First-principles data

At the r2SCAN meta-GGA level, the Nb-Mn-Ni compound Nb2Mn3Ni (P63/mmc) shows a volume of the unit cell of 170.8 Å³, a number of atoms in the cell of 12 and a volume per atom of 14.23 Å³. At the r2SCAN meta-GGA level, lanthanum yttrium nitride (LaY4N5) (C2/m) shows a volume of the unit cell (60 atoms) of 925.8 Å³. According to r²SCAN+D3(BJ)-ATM, CaPdCd (Pnma) has a volume of the unit cell (Z = 4) of 263.6 Å³ and a volume per atom of 21.97 Å³. At the DFT (PBEsol) level, Cs2Li2SSe (P4mm) shows a volume of the unit cell of 158.0 Å³ and a number of formula units Z of 1. At the r2SCAN meta-GGA level, cubic CsSnBr3 (Pm-3m) shows a volume of the unit cell of 197.1 Å³ and a number of atoms in the cell of 5. According to DFT (PBEsol), SrCaPbTiO6 (I-4) has a volume of the unit cell (Z = 2) of 255.2 Å³ and a volume per atom of 12.76 Å³. According to SevenNet-0 (machine-learned potential), strontium calcium oxide (SrCaO2) (Pnma) has a volume of the unit cell of 261.0 Å³ and a number of formula units Z of 4. According to PET-MAD-S 1.6 (machine-learned potential), chalcopyrite MgSiAs2 (I-42d) has a volume of the unit cell of 375.4 Å³ and a number of formula units Z of 4.